At the HSE06, as a correction to r2SCAN+rVV10 level, the (110) surface of Zn3BeSe4 (I-42m) (against: TiO2) shows a surface ionisation energy by HSE06 of 6.31 eV and a surface electron affinity by HSE06 of 3.18 eV.
At the HSE06, as a correction to r2SCAN+rVV10 level, the (010) surface of Cu2ZnGeS4 (Pc) (atoms: as cut) shows a surface ionisation energy by HSE06 of 5.18 eV and a surface electron affinity by HSE06 of 3.13 eV.
According to HSE06, as a correction to r2SCAN+rVV10, the (100) face of B1 O4 V1 (#82) has a surface ionisation energy by HSE06 of 9.97 eV and a surface electron affinity by HSE06 at the most stable face of 5.43 eV.